Simulation summary

r2SCAN gives AlBe₄Co (space group F4̄3m, cubic) a cell volume of 209.3 Å³ and a number of formula units Z of 4.

r2SCAN predicts that IrCuAl3 (space group P3m1) has a cell volume (Z = 1) of 76.21 Å³.

MACE-MPA-0 (machine-learned potential) predicts that YSrB₂O₆ (space group R3̄, rhombohedral) has a cell volume (hexagonal axes, 30 atoms) of 416.7 Å³ and a volume per atom of 13.89 Å³.

r2SCAN gives η6-Sn₄Cu₅ (space group C2, monoclinic) a cell volume (Z = 6) of 943.4 Å³.

r2SCAN gives CdSi₄P₄Cl₂ (space group P3̄m1, trigonal) a cell volume of 248.9 Å³, a number of atoms in the cell of 11 and a volume per atom of 22.63 Å³.

r2SCAN predicts that Ru₈HfSc₃ (space group R3m, rhombohedral) has a cell volume (hexagonal axes, 36 atoms) of 580.6 Å³ and a volume per atom of 16.13 Å³.

PBEsol gives ScZr₂N (space group P6₃/mmc, hexagonal) a cell volume of 142.9 Å³, a number of formula units Z of 2 and a volume per atom of 17.86 Å³.

LDA gives Ni₂Mn (space group Fd3̄m, cubic) (remark: not the ground state) a cell volume (24 atoms) of 268.0 Å³.

MACE-MPA-0 (machine-learned potential) predicts that LaAg3Si2 (space group P6/mmm) has a cell volume of 120.4 Å³ and a number of formula units Z of 1.

PET-MAD-S 1.6 (machine-learned potential) predicts that In₄N₂PAs (space group P1, triclinic) has a cell volume (Z = 1) of 166.9 Å³.

LDA gives ruthenium diselenide (space group P4₂/mnm, tetragonal) a cell volume of 116.9 Å³ and a number of formula units Z of 2.

r2SCAN+U gives WCrAlO₆ (space group P3̄1c, trigonal) a cell volume of 178.9 Å³ and a number of atoms in the cell of 18.

LDA gives Al₂NP (space group R3̄m, rhombohedral) a cell volume (hexagonal axes, Z = 3) of 138.4 Å³.

PET-MAD-S 1.6 (machine-learned potential) gives NbTa₂HfC₄ (space group Cm, monoclinic) a cell volume of 182.7 Å³, a number of formula units Z of 2 and a volume per atom of 11.42 Å³.

r2SCAN+U predicts that RuMnNa₂O₆ (space group P2₁/c, monoclinic) has a cell volume of 203.0 Å³, a number of formula units Z of 2 and a volume per atom of 10.15 Å³.

GFN1-xTB (tight binding) predicts that CuC₆ (space group P6/mmm, hexagonal) has a cell volume (Z = 1) of 65.63 Å³.